Computed values

At the HSE06 level, a calcium dopant on a hafnium site in melt-quenched amorphous HfSiO (atomic ratio Hf:Si:O = 16.7:16.7:66.7) (remark: this method missed its lab check; a learned potential made the glass) shows a σ of the vertical level E − E_V over sites, q = -1 → -2 of 0.42 eV.

At the r2SCAN+rVV10 with HSE06 band edges level, SrZrN2 (10-14) (R-3m) contacted by Au (110) (Fm-3m) (remark: this method failed a lab check: a barrier's change between two metals on one substrate) shows an n-type Schottky barrier height of 0.556 eV and a p-type Schottky barrier height of 0.591 eV.

At the r2SCAN level, a selenium dopant on an oxygen site (site 7 of 8) in triclinic SrZrP2O8 (#2) (1 in 32) (remark: doubtful: the cell isn't fully relaxed) shows a substitution energy of 4.58 eV.

According to r2SCAN, monoclinic Sc4Pd3Pt2 (#12) has a single-crystal elastic constant C11 of 173 GPa, a single-crystal elastic constant C12 of 123 GPa, a single-crystal elastic constant C13 of 102 GPa, a single-crystal elastic constant C22 of 180 GPa, a single-crystal elastic constant C23 of 100 GPa and a single-crystal elastic constant C33 of 179 GPa.

At the r2SCAN+U level, rhombohedral Ra2NiPoO6 (#166) shows a splitting between the top valence band and the next same-spin band of 0.15 eV.

At the r2SCAN level, monoclinic YFeAl11 (#12) shows a single-crystal elastic constant C11 of 166 GPa, a single-crystal elastic constant C12 of 50.3 GPa, a single-crystal elastic constant C13 of 60.9 GPa, a single-crystal elastic constant C22 of 170 GPa, a single-crystal elastic constant C23 of 70.9 GPa and a single-crystal elastic constant C33 of 120 GPa.

At the r2SCAN+rVV10 level, trigonal Hg2MnTe3 (#156) shows a mean atomic volume of 33.4 Å^3/atom.

At the r2SCAN level, Ti7NbN8 (Fm-3m) shows a plasma energy ħω_p of 6.97 eV, a root mean square (RMS) electron velocity on the Fermi surface of 6.62 ×10⁵ m/s and a λ × ρ_0 of 6.93 ×10⁻¹⁶ Ω m².

At the B3LYP level, hexagonal MgMoN2 (#194) shows a calculated largest gap near E_F of 1.708 eV and a calculated energy separation between the highest filled and lowest empty states of 1.708 eV.

According to r2SCAN+U+rVV10, monoclinic KNaCoBr4 (#11) has an E above hull of 28 meV atom⁻¹ and a density of 3.50 g/cc.

At the r2SCAN+rVV10 level, orthorhombic NaTeBr4 (#66) shows a Te-5s N(E_F) per eV per Te atom of 0.018, a Te-5p N(E_F) per eV per Te atom of 0.40 and a Br-4p N(E_F) per eV per Br atom of 0.069.

According to r2SCAN, monoclinic AcInO2Se (#11) has an E above hull of 55 meV atom⁻¹, an E_coh of 5.19 eV atom⁻¹, a density of 6.54 g/cc and a formation energy with SOC of -2.361 eV atom⁻¹.

According to r2SCAN+rVV10 shifted to the HSE06 gap, orthorhombic OsI2F2 (#65) has an index of refraction for a-polarized light (589 nm) of 2.48, an index of refraction for b-polarized light (589 nm) of 2.94 and a n_c(589 nm) of 3.47.

According to PBEsol, PtNiGeSi (P4mm) has a bulk modulus K of 171 GPa.

At the PBE0 level, S on O's site in β-Ga2O3 (C2/m) shows a (2+/0) transition level above the valence band of 1.94 eV.

According to r2SCAN, tetragonal SrRhSn (#129) has a lowest optical-branch frequency at the BZ center (negative for an imaginary mode) of 80.37 cm⁻¹.

At the r2SCAN level, orthorhombic Nb4Ru4CN3 (#38) shows a mean atomic volume of 12.0 Å^3/atom.

At the r2SCAN level, Zr8C3ON3 (R-3m) shows a worst-axis ρ_0λ of 16.6 ×10⁻¹⁶ Ω m².

According to r2SCAN+rVV10, rhombohedral KTl2AsCl6 (#148) has a m_e* of 1.40 mₑ.

According to r2SCAN+U shifted to the HSE06 gap, monoclinic BaBe2MnF8 (#12) has a refractive index extrapolated to infinite wavelength of 1.42, a high-frequency relative permittivity of 2.00, a refractive index at 589 nm of 1.42, a long-wavelength refractive-index anisotropy of 0.016, a birefringence at a wavelength of 589 nm of 0.016 and an Abbe's number of 100.

At the HSE06 level, a lead-site vacancy in tetragonal PbTiO3 (#99) (remark: further charges may be stable) shows a (2+/2−) transition level above the valence band of 0.10 eV and a (2+/2−) transition level below the conduction band of 3.02 eV.

According to r2SCAN+rVV10, trigonal Cs3Eu2Cl9 (#164) has a number of electrons in occupied 5p states per Cs atom of 6.0, a barycentre of the filled part of the Cs 5p band referenced to the valence band edge E_v of -6.19 eV, a number of electrons in occupied 5d states per Eu atom of 1.8, a number of electrons in occupied 4f states per Eu atom of 6.3, a barycentre of the filled part of the Eu 4f band referenced to the valence band edge E_v of -1.10 eV and a number of electrons in occupied 3p states per Cl atom of 5.5.

According to M05-2X, InGa3Al2P6 (P3m1) has a calculated band gap of 3.87 eV.

According to r2SCAN, orthorhombic Ca2HfO4 (#55) has a fixed-lattice el-ph contribution to dE_g/dT at 300 K of -0.69 meV/K, an electron-phonon zero-point renormalization of the band gap (fixed lattice) of -504 meV and a fixed-lattice el-ph ΔE_g(300 K) including ZPR of -608 meV.